Within r2SCAN, with a core hole, Sr8Ca8Y7Ru8O45(BO3) in P1 (element: B) is found to have a mean EB(B 1s) with the core hole included of 189.88 eV and a ΔEB of B 1s (max − min over sites) of 0.00 eV.